[r2SCAN with HSE06 band edges] ZnBe₃Te₄ (zinc beryllium telluride) (space group P4̄3m, cubic), Te interstitial, in the growth environment that most promotes this defect (remark: further charges may be stable): formation energy (charge +2, Fermi level at VBM) = 2.84 eV, formation energy (charge +1, Fermi level at VBM) = 3.25 eV, formation energy (charge 0, Fermi level at VBM) = 3.57 eV, formation energy (charge -1, Fermi level at VBM) = 6.03 eV, formation energy (charge -2, Fermi level at VBM) = 8.21 eV
[r2SCAN+rVV10] PrHoH₂Br₄ (space group P6̄m2, hexagonal): electron effective mass in the ab plane = 2.5 m₀, me* along c = 4.2 m₀
[r2SCAN meta-GGA] AgPbAsS₃ (space group P2₁/c, monoclinic): elastic modulus c44 = 22.5 GPa, elastic modulus c55 = 10.2 GPa, elastic modulus c66 = 10.8 GPa, elastic modulus c15 = -7.6 GPa, elastic modulus c25 = -2.9 GPa, elastic modulus c35 = -6.7 GPa
[r2SCAN meta-GGA] CaLaNi4 (space group F-43m): Vzz(Ca) = 0.00 ×10²¹ V/m², Vzz(La) = 0.00 ×10²¹ V/m², Vzz(Ni) = -2.99 ×10²¹ V/m², Ni-site field-gradient asymmetry parameter = 0.00, absolute value of the nuclear quadrupole coupling constant of nickel = 11.7 MHz, maximum nickel nuclear quadrupole resonance (NQR) frequency = 5.86 MHz
[r2SCAN+U with the gap of HSE06, with independent particles] Cu2Ta4O11 (space group C2/c): extinction coefficient κ of the film at a wavelength of 193 nm = 1.31, film refractive index at 193 nm = 2.27
[r2SCAN meta-GGA] NaLi₂Cl₃ (sodium lithium chloride) (space group I4/mmm, tetragonal): energy above the convex hull = 26 meV per atom, energy of cohesion = 3.41 eV per atom, mass density = 2.11 g cm⁻³
[r2SCAN+rVV10 shifted to the HSE06 gap] C₂₂H₂₄O₁₆Pr₂ (space group P1̄, triclinic): n (λ = 589 nm, E at 14° to a) = 1.57, refractive index at 589 nm in a direction 29° from the b axis = 1.79, refractive index (589 nm, 27° from c) = 1.81
[r2SCAN meta-GGA] ZnIn2GeN4 (space group I-42m): elastic modulus c11 = 214 GPa, elastic modulus c12 = 125 GPa, elastic modulus c13 = 132 GPa, elastic modulus c33 = 215 GPa, elastic modulus c44 = 104 GPa, elastic modulus c66 = 101 GPa